{"compound": "Ca6Pd3PtO12", "space_group": "P-1", "method": "r2SCAN", "volume per atom [Å³ per atom]": 12.7}
{"compound": "HgRuF5", "space_group": "C2/c", "method": "r2SCAN+rVV10", "volume per atom [Å³ per atom]": 13.3}